TM run on tetragonal Cr6N2AsP (I-42m) (remark: doubtful: it includes the strain energy of another functional's geometry) finished: energy of mixing from Cr3NAs and Cr3NP in the I4/mcm structure = 17.23 meV/atom